Simulation summary

Crystal	Symmetry	Theory	Remark	Result
cubic KF	No. 216	DFT-r2SCAN	-	total spin moment 0.00 μB per formula unit
tetragonal Ag2CuY2	No. 139	DFT-r2SCAN	-	net moment 0.00 μB/formula unit
orthorhombic Y2CeS3	No. 71	DFT-r2SCAN	-	magnetic moment 0.00 μB per formula unit
tetragonal PtGdMgGe2	No. 119	r2SCAN+SOC	another spin order may be lower	magnetic moment 7.02 μB/formula unit
cubic Pd2Yb	No. 227	DFT-r2SCAN	the magnetic order is undecided	net moment per formula unit 0.00 μB
Sr6Pb2SnSe9	Cm	r2SCAN+rVV10	-	total magnetic moment per formula unit 0.00 μB
orthorhombic AgSbSe	No. 61	r2SCAN+rVV10	-	total spin moment 0.00 μB/formula unit
orthorhombic BeZnO2	No. 26	DFT-r2SCAN	-	magnetic moment per formula unit 0.00 μB
Hf4Cd3PbN2	P-3m1	DFT (LDA)	-	net magnetic moment 0.00 μB per formula unit
monoclinic IrMgO4	No. 14	DFT-r2SCAN	-	magnetic moment 0.00 μB per formula unit
tetragonal AgMnLi2P2	No. 129	DFT-r2SCAN	-	net magnetic moment per formula unit 0.00 μB
orthorhombic Nb3NaO8	No. 59	DFT-HSE06	-	total magnetic moment 0.00 μB per formula unit
tetragonal Al2InVSr2S8	No. 111	DFT-PBEsol	another spin order may be lower	total magnetic moment 2.00 μB per formula unit
rhombohedral In12P10S3	No. 146	r2SCAN+rVV10	-	net magnetic moment per formula unit 0.00 μB
orthorhombic WTi8Sb2	No. 71	DFT-r2SCAN	-	net magnetic moment per formula unit 0.00 μB
trigonal PtTeSe	No. 164	optB86b-vdW	-	total magnetic moment per formula unit 0.00 μB
cubic Sn3Fe13	No. 221	DFT-PBEsol	-	net moment 28.53 μB per formula unit
monoclinic Nb4CoC2S4	No. 10	DFT-r2SCAN	-	magnetic moment 0.00 μB/formula unit
tetragonal AlGaMgGeAs4	No. 82	r2SCANh	-	net moment 0.00 μB/formula unit
tetragonal CoAgSrF6	No. 102	r2SCAN+U	-	magnetic moment per formula unit 0.00 μB
tetragonal CsK(OH)2·4H2O	No. 99	r2SCAN+rVV10	-	total magnetic moment 0.00 μB per formula unit
triclinic Sn7RhAg16Te8S16	No. 1	r2SCAN+rVV10	-	magnetic moment 0.00 μB/formula unit
tetragonal Re2W5Ge2	No. 139	DFT-r2SCAN	-	net magnetic moment per formula unit 0.00 μB
tetragonal Pd3MnLa2P4	No. 115	DFT-r2SCAN	not the ground state	net magnetic moment per formula unit 4.25 μB
rhombohedral Ga2CoFe4	No. 166	r2SCAN-L	-	net magnetic moment 9.33 μB/formula unit
rhombohedral MnLi8O6	No. 148	DFT-r2SCAN	-	total magnetic moment per formula unit 0.00 μB
orthorhombic Sn3VNb12	No. 47	DFT-r2SCAN	-	total magnetic moment per formula unit 0.17 μB
tetragonal CrNb4Si3	No. 140	DFT-r2SCAN	-	net magnetic moment per formula unit 0.00 μB
tuite (Ca3P2O8)	-	DFT-r2SCAN	-	magnetic moment per formula unit 0.00 μB
tetragonal Au5Pt4	No. 139	DFT-r2SCAN	-	magnetic moment 0.00 μB per formula unit
monoclinic NiCu2O3	No. 12	r2SCAN+U	-	total magnetic moment 0.00 μB/formula unit
triclinic MnBa3O4	No. 2	r2SCAN+U	-	net moment 0.00 μB per formula unit